Calculated properties

crystal & symmetry & theory & result \\
\hline
manganese indium boride Mn$_2$InB$_2$ & Cmmm, no. 65 & SevenNet-l3i5 (machine-learned potential) & cell volume V 107.3 Å³; number of formula units Z 2 \\
hexagonal La$_2$O$_2$S & P$\bar{3}$m1, no. 164 & r2SCAN & cell volume V 98.99 Å³; number of atoms in the cell 5 \\
HgCN2 & P21/c & r2SCAN+D4 & cell volume V (16 atoms) 244.8 Å³; volume per atom 15.30 Å³ \\
indium antimonide InSb & - & PW91 & cell volume V (Z = 4) 287.6 Å³ \\